Au$_{2}$CS$_{3}$ (P2$_{1}$/m, No. 11)
functional: HSE06+D3(BJ)
conventional cell volume (12 atoms): 236.5 Å³
volume per atom: 19.71 Å³

CsRbLi4AsP (Pmm2)
functional: PET-MAD-S 1.6+D3(BJ) (machine-learned potential)
cell volume V: 194.5 Å³
number of formula units Z: 1

SrReCl$_{6}$ (R$\bar{3}$, No. 148)
functional: r²SCAN+rVV10
cell volume (hexagonal axes, Z = 3): 629.0 Å³

Ti$_{2}$NiSi$_{2}$ (P4/mbm, No. 127)
functional: DFT (PBEsol)
unit-cell volume: 135.6 Å³
number of atoms in the cell: 10
volume per atom: 13.56 Å³

Pb$_{3}$ZnSi$_{5}$O$_{14}$ (P321, No. 150)
functional: r2SCAN meta-GGA
volume of the conventional unit cell: 292.3 Å³
number of atoms in the cell: 23

Pt6SiGe (I-42m)
functional: r2SCAN meta-GGA
unit-cell volume: 240.3 Å³
number of atoms in the cell: 16

SnGe$_{3}$Si$_{2}$N$_{8}$ (Pm, No. 6)
functional: MACE-MPA-0 (machine-learned potential)
unit-cell volume: 177.1 Å³
number of formula units Z: 1

Ca$_{2}$AlAsO$_{6}$ (P2$_{1}$/c, No. 14)
functional: r2SCAN meta-GGA
unit cell volume: 201.2 Å³
number of atoms in the cell: 20
volume per atom: 10.06 Å³

CuCdHgAlS4 (I-4)
functional: DFT-LDA
volume of the conventional unit cell: 329.9 Å³
number of formula units Z: 2

Ca$_{2}$Be$_{3}$SiAs$_{2}$ (P6$_{3}$/mmc, No. 194)
functional: r2SCAN meta-GGA
unit cell volume: 290.2 Å³
number of formula units Z: 2
volume per atom: 18.14 Å³

delafossite CuAlO2 (R-3m)
functional: r2SCAN meta-GGA
volume of the conventional unit cell (hexagonal axes): 118.8 Å³
number of atoms in the cell: 12

KMnCl3 (P4/mbm)
functional: HSE06 hybrid DFT
remark: not the ground state
unit-cell volume: 252.8 Å³
number of atoms in the cell: 10

CoFe (R$\bar{3}$m, No. 166)
functional: MACE-MPA-0 (machine-learned potential)
cell volume V (hexagonal axes): 69.49 Å³
number of atoms in the cell: 6

Li3SrGaTe4 (P-43m)
functional: r2SCAN meta-GGA
unit cell volume (Z = 1): 283.6 Å³
volume per atom: 31.51 Å³

Zr$_{3}$Nb$_{2}$O$_{10}$ (C2/m, No. 12)
functional: DFT (PBEsol)
unit cell volume: 316.2 Å³
number of atoms in the cell: 30

Ba$_{2}$TeSe (P4/mmm, No. 123)
functional: DFT-LDA
unit cell volume: 129.8 Å³
number of formula units Z: 1